Calculated properties

* Ca2CoReO6 (P21/c): r²SCAN+U magnetic polarization J 0.20 T
* Ag1 Sb1 Se3 Sn1 (P2<sub>1</sub>/m): r²SCAN+rVV10 average Bader volume per Ag atom 19.0 Å^3, average Bader volume per Sn atom 24.3 Å^3, average Bader volume per Sb atom 22.8 Å^3, average Bader volume per Se atom 29.8 Å^3